Calculated properties

Mg14YLa (P-6m2) by r²SCAN → unscreened free-carrier plasma energy ħω_p 3.41 eV, minimum unscreened plasma energy over polarizations 2.80 eV, lowest plasmon energy 10.93 eV, −Re(ε)/Im(ε) at a wavelength of 633 nm 1.3, total solar absorptance of an opaque surface 23 %, VLT (10 nm film) 26 %